Calculated properties

According to DFT-r2SCAN, NaCaAg2 [Fm-3m] has a total magnetic moment of 0.00 μB per formula unit. According to DFT-r2SCAN, tetragonal TaVMn2Co4 [P4/mmm] (remark: another spin order may be lower) has a total magnetic moment of 11.98 μB per formula unit. According to DFT-r2SCAN, TlCuFe2Se2S2 [P2] has a total magnetic moment of 0.00 μB per formula unit. According to DFT-PBEsol, monoclinic CoZn3O4 [Pm] has a total magnetic moment of 0.00 μB per formula unit. According to DFT-r2SCAN, triclinic Nb3WO8 [P1] has a total magnetic moment of 0.58 μB per formula unit. According to DFT-r2SCAN, GeSi2N4 [R-3] has a total magnetic moment of 0.00 μB per formula unit. According to DFT-r2SCAN, rhombohedral BeCoS2 [R3m] has a total magnetic moment of 0.00 μB per formula unit. According to r2SCAN+rVV10, rhombohedral LiPF6 [R-3] has a total magnetic moment of 0.00 μB per formula unit. According to r2SCAN+rVV10, orthorhombic YVB4 [Pbam] has a total magnetic moment of 0.00 μB per formula unit. According to DFT-HSE06, tetragonal Li2MgGeTe4 [I-42m] has a total magnetic moment of 0.00 μB per formula unit. According to DFT-HSE06, rhombohedral Sn2O3 [R-3] has a total magnetic moment of 0.00 μB per formula unit. According to DFT-r2SCAN, MnPtGe [Pnma] has a total magnetic moment of 0.00 μB per formula unit. According to DFT-r2SCAN, tetragonal YZnSi [I-4m2] has a total magnetic moment of 0.00 μB per formula unit. At the HSE12 level, Ba2SrMn2O8 [R-3m] (remark: another spin order may be lower) shows a total magnetic moment of 4.00 μB per formula unit. At the DFT-PBE level, orthorhombic ScCuAl [Cmcm] shows a total magnetic moment of 0.00 μB per formula unit. According to DFT-PBEsol, orthorhombic Mg4Mn3RuAl4 [Immm] (remark: another spin order may be lower) has a total magnetic moment of 6.64 μB per formula unit. According to r2SCAN+rVV10, monoclinic BaTh(PO4)2 [C2/c] has a total magnetic moment of 0.00 μB per formula unit. According to r2SCAN+rVV10, orthorhombic Ga2GeTe4 [Pnma] has a total magnetic moment of 0.00 μB per formula unit. According to DFT-PBEsol, tetragonal Mn3P [I-4] (remark: other calculations of this phase find no net moment) has a total magnetic moment of 0.84 μB per formula unit. According to DFT-r2SCAN, monoclinic MoB2O6 [P2/m] has a total magnetic moment of 0.00 μB per formula unit. At the DFT-r2SCAN level, Zr2V3Ge4 [Pnma] shows a total magnetic moment of 0.83 μB per formula unit. According to DFT-r2SCAN, matlockite-type BaClF has a total magnetic moment of 0.00 μB per formula unit. According to DFT-r2SCAN, Ca3Zr4O4 [P-3m1] has a total magnetic moment of 0.00 μB per formula unit. According to r2SCAN+rVV10, RbCaI3 [R-3] has a total magnetic moment of 0.00 μB per formula unit.